formula & space group & system & theory & remark & result \\
\hline
TaIrSi & Pnma, no. 62 & hole-type charge carriers & HSE06 + spin-orbit coupling & - & Seebeck coefficient at 300 K (doping 1e+18 per cm³) -3 μV/K; Seebeck coefficient at 300 K (doping 1e+19 per cm³) -3 μV/K; Seebeck coefficient at 300 K (doping 1e+20 per cm³) -3 μV/K; Seebeck coefficient at 300 K (doping 1e+21 per cm³) 1 μV/K \\
SrYAgSeS2 & Cmcm & holes & r²SCAN + spin-orbit coupling & - & Seebeck coefficient at 300 K (doping 1e+18 per cm³) 513 μV/K; Seebeck coefficient at 300 K (doping 1e+19 per cm³) 320 μV/K; Seebeck coefficient at 300 K (doping 1e+20 per cm³) 163 μV/K; Seebeck coefficient at 300 K (doping 1e+21 per cm³) 60 μV/K \\
Ta3O6N & Cm, no. 8 & electrons in the conduction band & r²SCAN + spin-orbit coupling & - & Seebeck coefficient at 300 K (doping 1e+18 per cm³) -510 μV/K; Seebeck coefficient at 300 K (doping 1e+19 per cm³) -314 μV/K; Seebeck coefficient at 300 K (doping 1e+20 per cm³) -137 μV/K \\
Be4Te3Se & P-4m2, no. 115 & electrons in the conduction band & HSE06 + spin-orbit coupling & - & Seebeck coefficient at 300 K (doping 1e+18 per cm³) -404 μV/K; Seebeck coefficient at 300 K (doping 1e+19 per cm³) -218 μV/K; Seebeck coefficient at 300 K (doping 1e+20 per cm³) -96 μV/K; Seebeck coefficient at 300 K (doping 1e+21 per cm³) -28 μV/K \\
CaPtTeO6 & P312, no. 149 & hole-type charge carriers & r²SCAN + spin-orbit coupling & The holes are so heavy that they may hop rather than move in bands, which the calculation assumes & Seebeck coefficient at 300 K (doping 1e+18 per cm³) 809 μV/K; Seebeck coefficient at 300 K (doping 1e+19 per cm³) 610 μV/K; Seebeck coefficient at 300 K (doping 1e+20 per cm³) 412 μV/K; Seebeck coefficient at 300 K (doping 1e+21 per cm³) 214 μV/K \\
Ag2HgSiTe4 & I-42m & electrons & HSE06 + spin-orbit coupling & - & Seebeck coefficient at 300 K (doping 1e+18 per cm³) -178 μV/K; Seebeck coefficient at 300 K (doping 1e+19 per cm³) -89 μV/K; Seebeck coefficient at 300 K (doping 1e+20 per cm³) -52 μV/K \\
fluorite-type BaCl2 & - & hole-type charge carriers & HSE06 + spin-orbit coupling & - & Seebeck coefficient at 300 K (doping 1e+18 per cm³) 721 μV/K; Seebeck coefficient at 300 K (doping 1e+19 per cm³) 523 μV/K; Seebeck coefficient at 300 K (doping 1e+20 per cm³) 329 μV/K; Seebeck coefficient at 300 K (doping 1e+21 per cm³) 167 μV/K \\
Zn2TiF8 & C2/m, no. 12 & electrons in the conduction band & HSE06 + spin-orbit coupling & The electrons are so heavy that they may hop rather than move in bands, which the calculation assumes & Seebeck coefficient at 300 K (doping 1e+18 per cm³) -707 μV/K; Seebeck coefficient at 300 K (doping 1e+19 per cm³) -509 μV/K; Seebeck coefficient at 300 K (doping 1e+20 per cm³) -313 μV/K; Seebeck coefficient at 300 K (doping 1e+21 per cm³) -138 μV/K \\
PbS & Cmcm, no. 63 & electrons in the conduction band & HSE06 + spin-orbit coupling & - & Seebeck coefficient at 300 K (doping 1e+18 per cm³) -420 μV/K; Seebeck coefficient at 300 K (doping 1e+19 per cm³) -252 μV/K; Seebeck coefficient at 300 K (doping 1e+20 per cm³) -145 μV/K; Seebeck coefficient at 300 K (doping 1e+21 per cm³) -46 μV/K \\
Zn2SnO4 & Cmmm, no. 65 & hole-type charge carriers & r²SCAN + spin-orbit coupling & The undoped crystal's own electrons and holes change the coefficient by 10 μV/K or more up to 10¹⁸ per cm³ at 900 K, and the second set's often at heavier doping and lower temperature too. Those values hang on the gap, and on giving electrons and holes the same relaxation time. r2SCAN usually makes a gap too narrow. HSE06 gives these bands a gap of 2.49 eV & Seebeck coefficient at 300 K (doping 1e+18 per cm³) 744 μV/K; Seebeck coefficient at 300 K (doping 1e+19 per cm³) 546 μV/K; Seebeck coefficient at 300 K (doping 1e+20 per cm³) 348 μV/K; Seebeck coefficient at 300 K (doping 1e+21 per cm³) 156 μV/K \\
ZnO & P63mc, no. 186 & electrons in the conduction band & HSE06 + spin-orbit coupling & - & Seebeck coefficient at 300 K (doping 1e+18 per cm³) -314 μV/K; Seebeck coefficient at 300 K (doping 1e+19 per cm³) -136 μV/K; Seebeck coefficient at 300 K (doping 1e+20 per cm³) -42 μV/K \\
SrZnTeO5 & C2/c, no. 15 & hole-type charge carriers & HSE06 + spin-orbit coupling & - & Seebeck coefficient at 300 K (doping 1e+18 per cm³) 732 μV/K; Seebeck coefficient at 300 K (doping 1e+19 per cm³) 534 μV/K; Seebeck coefficient at 300 K (doping 1e+20 per cm³) 338 μV/K; Seebeck coefficient at 300 K (doping 1e+21 per cm³) 157 μV/K \\
Bi4SnTe7 & P-3m1, no. 164 & hole-type charge carriers & HSE06 + spin-orbit coupling & - & Seebeck coefficient at 300 K (doping 1e+18 per cm³) 111 μV/K; Seebeck coefficient at 300 K (doping 1e+19 per cm³) 229 μV/K; Seebeck coefficient at 300 K (doping 1e+20 per cm³) 106 μV/K \\
KYGeS4 & P21, no. 4 & hole-type charge carriers & HSE06 + spin-orbit coupling & - & Seebeck coefficient at 300 K (doping 1e+18 per cm³) 564 μV/K; Seebeck coefficient at 300 K (doping 1e+19 per cm³) 366 μV/K; Seebeck coefficient at 300 K (doping 1e+20 per cm³) 179 μV/K; Seebeck coefficient at 300 K (doping 1e+21 per cm³) 39 μV/K \\
NaLi5Sn4 & R3m & electrons & HSE06 + spin-orbit coupling & - & Seebeck coefficient at 300 K (doping 1e+18 per cm³) -9 μV/K; Seebeck coefficient at 300 K (doping 1e+19 per cm³) -9 μV/K; Seebeck coefficient at 300 K (doping 1e+20 per cm³) -9 μV/K \\
geversite (PtSb2) & - & electrons in the conduction band & HSE06 + spin-orbit coupling & - & Seebeck coefficient at 300 K (doping 1e+18 per cm³) 76 μV/K; Seebeck coefficient at 300 K (doping 1e+19 per cm³) -221 μV/K; Seebeck coefficient at 300 K (doping 1e+20 per cm³) -117 μV/K; Seebeck coefficient at 300 K (doping 1e+21 per cm³) -37 μV/K \\